DFT results

According to r²SCAN+SOC, tetragonal V2CoRh in P4/mmm, #123 has a MAE/V of 0.20 MJ/m³ and a MAE of 0.064 meV per magnetic atom.
At the r²SCAN+SOC level, trigonal Rb2WF6 in P-3m1, #164 (remark: may be wrong, to judge by measurements) shows a MAE/V of -28.6 MJ/m³, a MAE of -27 meV per magnetic atom and a spin contribution to the magnetization of 0.15 T.
According to r²SCAN+SOC, tetragonal CsLiMnS2 in I-4m2, #119 has a MAE/V of 0.074 MJ/m³ and a MAE of 0.055 meV per magnetic atom.
At the r²SCAN+SOC level, tetragonal Ti5NbIn4 in P4/mmm, #123 shows a MAE/V of 0.49 MJ/m³, a MAE of 0.19 meV per magnetic atom and a spin contribution to the magnetization of 0.08 T.
At the r²SCAN+SOC level, monoclinic HfTi4Ta in C2/m, #12 shows a MAE/V of 2.17 MJ/m³ and a MAE of 0.38 meV per magnetic atom.
According to r²SCAN+SOC, Co5Ir3 in Cmmm has a MAE/V of 18.4 MJ/m³, a MAE of 2.3 meV per magnetic atom, a magnetocrystalline anisotropy field μ₀H_A of 31 T, a magnetic hardness parameter κ of 3.27, a theoretical maximum energy product of 430 kJ/m³ and a spin contribution to the magnetization of 1.47 T.
According to r²SCAN+SOC, V12Ni in R-3m has a MAE/V of -0.22 MJ/m³, a MAE of -0.039 meV per magnetic atom and a spin contribution to the magnetization of 0.08 T.
At the r²SCAN+SOC level, La3MnAlSe7 in P63 shows a MAE/V of -0.070 MJ/m³ and a MAE of -0.13 meV per magnetic atom.
According to r²SCAN+SOC, tetragonal AcMnO4 in I4_1/amd, #141 has a MAE/V of 0.28 MJ/m³ and a MAE of 0.17 meV per magnetic atom.
According to r²SCAN+SOC, Rh2MnSi in P4/mmm has a MAE/V of 0.58 MJ/m³ and a MAE of 0.19 meV per magnetic atom.
According to r²SCAN+SOC, CaMnAs2 in Fmm2 has a MAE/V of 0.34 MJ/m³ and a MAE of 0.18 meV per magnetic atom.
According to r²SCAN+SOC, trigonal VCr3Ga2C2 in P3m1, #156 has a MAE/V of 0.22 MJ/m³ and a MAE of 0.042 meV per magnetic atom.